{"formula": "monoclinic GaTe", "sg": "C2/m", "xc": "r²SCAN+rVV10 and r²SCAN", "Raman shift of the strongest line [1/cm]": 116, "% of total integrated Raman intensity in the dominant peak": 42, "absolute Raman efficiency of the dominant peak [×10⁻⁹ per cm per sr]": 9000, "spectrally integrated Raman efficiency (all bands) [×10⁻⁹ per cm per sr]": 21000, "average ion-clamped dielectric constant": 8.66, "expt.": "electronic permittivity 6.2"}
{"formula": "InCd2AgS4", "sg": "No. 121", "xc": "r²SCAN+rVV10 and r²SCAN", "Raman shift of the strongest line [1/cm]": 252, "% of total integrated Raman intensity in the dominant peak": 45, "absolute Raman efficiency of the dominant peak [×10⁻⁹ per cm per sr]": 2000, "spectrally integrated Raman efficiency (all bands) [×10⁻⁹ per cm per sr]": 4400, "average ion-clamped dielectric constant": 5.99}
{"formula": "SrCaB5O9Cl·H2O", "sg": "P1", "xc": "r2SCAN", "Raman shift of the strongest line [1/cm]": 3491, "% of total integrated Raman intensity in the dominant peak": 20, "absolute Raman efficiency of the dominant peak [×10⁻⁹ per cm per sr]": 21, "spectrally integrated Raman efficiency (all bands) [×10⁻⁹ per cm per sr]": 100, "average ion-clamped dielectric constant": 2.76}
{"formula": "La2W2O9", "sg": "P-1", "xc": "r2SCAN", "Raman shift of the strongest line [1/cm]": 885, "% of total integrated Raman intensity in the dominant peak": 24, "absolute Raman efficiency of the dominant peak [×10⁻⁹ per cm per sr]": 410, "spectrally integrated Raman efficiency (all bands) [×10⁻⁹ per cm per sr]": 1700, "average ion-clamped dielectric constant": 4.54}